DFT results

Calculations on ZrNbO4 (space group R-3m) with DFT-PBE yield a cell volume V (hexagonal axes, 18 atoms) of 196.1 Å³.
With DFT (LDA), we obtain for CdHg2Zn2Se5 (space group R3m) a unit cell volume (hexagonal axes) of 760.1 Å³, a number of formula units Z of 3 and a volume per atom of 25.34 Å³.
With DFT (r2SCAN), we obtain for Ba2Fe3CdAs4 (space group P4/nmm) a unit-cell volume (20 atoms) of 454.8 Å³.
Calculations on TaNbS5 (space group P21/m) with DFT-PBEsol (remark: doubtful: it relaxed to a cell whose proportions differ from the given one's by over 8%) yield a unit-cell volume of 374.5 Å³ and a number of atoms in the cell of 14.
With DFT (r2SCAN), we obtain for MoSi (space group P4/nmm) a volume of the unit cell of 55.84 Å³ and a number of formula units Z of 2.
With DFT (r2SCAN), we obtain for Ca5AlTi3NbSi5O25 (space group P-1) a cell volume (Z = 2) of 918.4 Å³.
Calculations on Sr2BiVO6 (space group P4/mmm) with MACE-MPA-0 (machine-learned potential) (remark: not the ground state) yield a volume of the unit cell (Z = 1) of 145.3 Å³ and a volume per atom of 14.53 Å³.
With r2SCAN+rVV10, we obtain for Pt2SnSiSe2 (space group R3) a unit cell volume (hexagonal axes) of 1381 Å³ and a number of atoms in the cell of 72.